211 MAX phase Ta₂AlC by r2SCAN meta-GGA → relative volume increase due to zero-point motion 0.44 % of volume, 300 K volume 14.37 A^3/atom, theoretical density at a temperature of 300 K 11.58 g cm⁻³, static bulk modulus B0 207 GPa, bulk modulus of elasticity at 0 K 203 GPa, bulk modulus of elasticity at 300 K 201 GPa [measured: density = 11.46 g/cm³, bulk modulus = 251 GPa (MAX phase)]